TlPaO4 (P4/nbm)
functional: r2SCAN
calculated E_g^dir: 2.41 eV

RhTe2 (C2/m, #12)
functional: PET-OMAD
(∂P/∂T)_V at 300 K (MLIP): 2.80 MPa/K

PbS3Sn (Pnma, #62)
functional: r2SCAN with spin-orbit coupling
r²SCAN spin-splitting energy ΔE at the VBM: 0.000 meV
Rashba spin-orbit coupling strength at the top of the valence band in r2SCAN: 0.00 eV Å
CBM spin splitting (r2SCAN): 0.000 meV
CBM Rashba splitting parameter calculated with r²SCAN: 0.00 eV Å
valence-band-edge valley splitting calculated with r²SCAN: 0.000 meV

(10-10) 4H-CSi surface, 5.4 Å film with H-terminated surfaces
functional: WC
calculated smallest direct gap: 3.073 eV
observed: bulk CSi (3C, F-43m): smallest direct gap = 6.0 eV (298 K)

AlCu6Rh (P-6m2, #187)
functional: PBEsol
bulk resistivity at room temperature: 8 μΩ·cm

Cl6Ra2Sr (I4/mmm, #139)
functional: r2SCAN+rVV10
magnetic moment per atom: 0.0 μB/atom

Bi3GeScTe7 (P3m1, #156), neutral vacancy on the Te sublattice (site 4 of 7), 36-atom simulation cell
functional: HSE06
calculated largest energy gap near the Fermi level: 0.545 eV
calculated E_gap (HOMO-LUMO): 0.545 eV

ordered Hf0.25Zr0.75C (P4/mmm, #123)
functional: BLYP
cell volume per atom: 13 Å³ per atom

C4Ta3Ti (Pm-3m, #221)
functional: r2SCAN
E_f: -0.9 eV/atom

F6GeTl2 (Fm-3m, #225)
functional: r2SCAN+rVV10
magnetic moment per atom: 0.0 μB/atom

Y2Ni3Ir (R-3m)
functional: r2SCAN
theoretical density: 9.59 g/cm^3
signed distance to the hull of all other phases (positive above): -13 meV/atom
cohesive energy: 5.42 eV/atom
density of states at the Fermi level: 1.05 per eV per atom

macedonite (O3PbTi)
functional: PBEsol
magnetic moment per atom: 0.0 μB/atom

B3SeTa2 (P-3m1, #164)
functional: vdW-DF3-opt2
E_f: -0.7 eV/atom

B2NP (Cm, #8), -1.5% strain applied along the [010] axis
functional: PBE+D3
strain energy E_s: 3.360 meV/atom
uniaxial stress σ (positive in tension): -7.176 GPa

Ba2BiSb2 (Immm, #71)
functional: anisotropic Eliashberg theory in PBEsol
superconducting critical temperature T_c (anisotropic Migdal–Eliashberg): 7.0 K

ordered Sc0.5Al0.5N (P4/mmm, #123), uniaxial strain ∥ [110]: -1.5%, transverse dimensions constant
functional: PBE
average electron effective mass: 0.22 m_e

GaK3Sr (P-3m1, #164)
functional: r2SCAN
calculated band gap E_g: 0.0 eV

stibiocolumbite (NbO4Sb)
functional: PBEsol
theoretical density: 5.74 g/cm^3
observed: density = 5.68 g/cm³ (stibiocolumbite, calculated from unit cell, X-ray)

Cl8PdZr (P2, #3)
functional: HSE06+D3
cell volume per atom: 25 Å³ per atom

Cu3PS4 (I-42m, #121)
functional: r2SCAN+rVV10
E_f: -0.4 eV/atom

ordered Sc0.5Ga0.5N (P-4m2, #115)
functional: PBEsol
min. optical phonon freq. at Γ (imag. as negative): 193.7 cm⁻¹
mean κ_lat (T = 300 K): 50.61 W/(m K)
κ_ph(300 K) perpendicular to the c axis: 59.34 W/(m K)
lattice thermal conductivity κ_L along c at 300 K: 33.14 W/(m K)
average lattice thermal conductivity of the isotopically pure crystal at 300 K: 52.03 W/(m K)

Al2RhTi (P3m1, #156), at the lattice parameters of TiAgAl2
functional: r2SCAN
ρλ figure of merit for basal-plane transport: 9.357 10⁻¹⁶ Ω m²
out-of-plane (c-axis) ρλ product: 13.45 10⁻¹⁶ Ω m²

AsIn2N (P-4m2, #115), at the lattice parameters of In2NP
functional: PET-OMAD-S (machine-learned potential)
polycrystalline shear modulus in the Voigt-Reuss-Hill approximation: 29.33 GPa
E_VRH: 80.59 GPa
elastic stiffness constant C11: 170.8 GPa
elastic stiffness constant C12: 60.69 GPa
elastic stiffness constant C13: 90.44 GPa
elastic stiffness constant C33: 134.4 GPa

AgBiTe2 (P3m1, #156)
functional: HSE06
calculated E_g^dir: 1.10 eV
observed: AgBiTe2 (rocksalt (B1), Fm-3m): band gap = 0.3 eV